Calculated properties

YVOSe$_{2}$ (No. 12) | AM05+U | total spin moment per formula unit 2.03 μB
PrHg$_{2}$ intermetallic (No. 191) | PBE (remark: not the ground state) | total spin moment per formula unit 2.70 μB
CoNi3Cu2 (P3m1) | PBEsol (remark: another spin order may be lower) | total spin moment per formula unit 3.18 μB
Li$_{3}$Ti$_{4}$O$_{9}$ (lithium titanium oxide) (No. 38) | PBEsol | total spin moment per formula unit 0.00 μB
V$_{4}$PdGa$_{3}$ intermetallic (No. 115) | PBEsol | total spin moment per formula unit 0.00 μB
CuNi$_{2}$SbO$_{6}$ (No. 1) | r²SCAN+U | total spin moment per formula unit 0.00 μB
ScZr$_{2}$Au$_{2}$ intermetallic (No. 139) | r2SCAN | total spin moment per formula unit 0.00 μB
CaTiVCoCu (No. 74) | r2SCAN (remark: the magnetic order is undecided) | total spin moment per formula unit 0.00 μB
NaTaH$_{4}$ (sodium tantalum hydride) (No. 123) | r2SCAN | total spin moment per formula unit 0.00 μB
β-lithium orthotantalate | HSE06 | total spin moment per formula unit 0.00 μB
In8(AsBrF5)(AsF6)7 (P1) | r2SCAN | total spin moment per formula unit 0.00 μB
Fe$_{2}$RhCo$_{2}$NiGa$_{2}$ (No. 115) | vdW-DF-cx (remark: another spin order may be lower) | total spin moment per formula unit 8.92 μB